[r2SCAN+rVV10] SrAu2P (space group I-4m2, No. 119) (remark: doubtful: it includes the strain energy of another functional's geometry): formation energy from the elements = -0.73 eV per atom
[DFT-HSE06] CoCu4Sn (space group F-43m, No. 216) (remark: not the ground state): formation energy from the elements = 0.02 eV per atom
[DFT-r2SCAN] Sc0.25Y0.75VO4 (space group I4_1/amd, No. 141), random solid solution: formation energy from the elements = -3.25 eV per atom
[vdW-DF-C09] Li2ZnGeTe2Se2 (space group P1, No. 1): formation energy from the elements = -0.59 eV per atom
[DFT-r2SCAN] VPd6Sb (space group P4/mmm, No. 123): formation energy from the elements = -0.33 eV per atom
[r2SCAN+rVV10] RbPdPSe4 (space group I4/mcm, No. 140): formation energy from the elements = -0.58 eV per atom
[DFT-r2SCAN] Fe2Co3NiGaSi (space group R3m, No. 160): formation energy from the elements = -0.32 eV per atom
[DFT-HSE06] NdPaC2 (space group R-3m): formation energy from the elements = -0.37 eV per atom
[HSEsol] HfGeS4 (space group Pnma, No. 62): formation energy from the elements = -0.99 eV per atom
[DFT-r2SCAN] ordered Ba0.5Sr0.5Mg2 (space group F-43m, No. 216): formation energy from the elements = -0.10 eV per atom
[r2SCAN+rVV10] Y8Si3AsTe4 (space group R-3m, No. 166): formation energy from the elements = -1.45 eV per atom
[rSCAN] Ir6SiGe (space group I-42m): formation energy from the elements = -0.25 eV per atom
[DFT (LDA)] NbAu3Zn2 (space group P4/mmm, No. 123) (remark: doubtful: it includes the strain energy of another functional's geometry): formation energy from the elements = -0.22 eV per atom
[BLYP] K2NiF4-type Sr2HfO4: formation energy from the elements = -3.46 eV per atom
[DFT-r2SCAN] β-Mn3Al9Si: formation energy from the elements = -0.23 eV per atom
[DFT-r2SCAN] ordered Zr0.5Ti0.5SiSe (space group P4mm, No. 99): formation energy from the elements = -1.06 eV per atom
[DFT-HSE06] scandium sesquitelluride (space group Immm, No. 71): formation energy from the elements = -1.41 eV per atom
[DFT-HSE06] NaInTe2 (space group I4/mcm): formation energy from the elements = -0.71 eV per atom
[r2SCAN+rVV10] RbCuBr2F (space group P2_1/m, No. 11): formation energy from the elements = -1.47 eV per atom
[r2SCAN+rVV10] K3Tl3MgBr8 (space group R-3m, No. 166): formation energy from the elements = -1.48 eV per atom
[DFT-r2SCAN] CrAgAl2 (space group P4/mmm, No. 123): formation energy from the elements = -0.10 eV per atom
[rVV10] carbon diselenide (space group R-3c, No. 167): formation energy from the elements = 0.67 eV per atom
[DFT-r2SCAN] Pd8AgZn2 (space group C2/m): formation energy from the elements = -0.27 eV per atom
[DFT-r2SCAN] CaY3Ru (space group P21/m): formation energy from the elements = -0.17 eV per atom